Compound	Symmetry	Theory	Result
Fe1 O6 Pt1 Sr1	P312	r²SCAN	electrons per atom (filled shells, Fe 3d) 5.7; band centre from the valence band top (filled shells, Fe 3d) -4.29 eV; electrons per atom (filled shells, Pt 5d) 7.3; band centre from the valence band top (filled shells, Pt 5d) -4.47 eV; electrons per atom (filled shells, O 2p) 4.9; band centre from the valence band top (filled shells, O 2p) -3.22 eV
Mg4RhPdGe2	P-6m2	r²SCAN	electrons per atom (filled shells, Ge 4p) 3.6; band centre from the Fermi level (filled shells, Ge 4p) -3.37 eV
As1 Ca2 Ga1 Ge1	P21/m	r2SCAN+rVV10	electrons per atom (filled shells, Ga 4s) 1.1; band centre from the Fermi level (filled shells, Ga 4s) -7.27 eV; electrons per atom (filled shells, Ga 4p) 2.2; electrons per atom (filled shells, Ge 4s) 1.5; band centre from the Fermi level (filled shells, Ge 4s) -8.22 eV; electrons per atom (filled shells, Ge 4p) 3.5
Mg3Co2Al7	C2/c	r²SCAN	electrons per atom (filled shells, Co 3d) 8.2; band centre from the Fermi level (filled shells, Co 3d) -1.86 eV; electrons per atom (filled shells, Al 3p) 2.5; band centre from the Fermi level (filled shells, Al 3p) -3.53 eV
O8 P2 Pu1 Ra1	C2/c	r2SCAN+U	electrons per atom (filled shells, Pu 6d) 1.4; band centre from the valence band top (filled shells, Pu 6d) -3.76 eV; electrons per atom (filled shells, Pu 5f) 4.7; band centre from the valence band top (filled shells, Pu 5f) -1.29 eV; electrons per atom (filled shells, P 3p) 1.0; band centre from the valence band top (filled shells, P 3p) -4.84 eV
Ga2 La1 Ni1	R-3m	r²SCAN	electrons per atom (filled shells, Ga 4s) 1.1; band centre from the Fermi level (filled shells, Ga 4s) -6.35 eV; electrons per atom (filled shells, Ga 4p) 2.2; band centre from the Fermi level (filled shells, Ga 4p) -2.62 eV
In1 Mo1 Pt6	P4/mmm	r²SCAN	electrons per atom (filled shells, In 5p) 2.1; band centre from the Fermi level (filled shells, In 5p) -4.97 eV
Bi2 La6 N1 O1	Fm-3m	r2SCAN+rVV10	electrons per atom (filled shells, Bi 6p) 3.5; band centre from the Fermi level (filled shells, Bi 6p) -2.97 eV; electrons per atom (filled shells, O 2p) 4.7; band centre from the Fermi level (filled shells, O 2p) -5.43 eV; electrons per atom (filled shells, N 2p) 3.8; band centre from the Fermi level (filled shells, N 2p) -3.36 eV
Ga3 Mn1 Pt4 Sr2	P-4m2	r²SCAN	electrons per atom (filled shells, Mn 3d) 5.5; band centre from the Fermi level (filled shells, Mn 3d) -3.41 eV; electrons per atom (filled shells, Pt 5d) 9.1; band centre from the Fermi level (filled shells, Pt 5d) -3.64 eV; electrons per atom (filled shells, Ga 4s) 1.4; band centre from the Fermi level (filled shells, Ga 4s) -6.76 eV
LaBiS3	P21/c	r2SCAN+rVV10	electrons per atom (filled shells, S 3p) 4.7; band centre from the valence band top (filled shells, S 3p) -2.15 eV
LaAlO3	P-1	r²SCAN	electrons per atom (filled shells, O 2p) 5.0; band centre from the valence band top (filled shells, O 2p) -1.50 eV
C13H7F4N	P21	r2SCAN+rVV10	electrons per atom (filled shells, F 2p) 5.2; band centre from the valence band top (filled shells, F 2p) -6.41 eV